Simulation summary

Ta2NbGa2 (space group P4/mbm) by HSE06 hybrid DFT → bulk modulus 196 GPa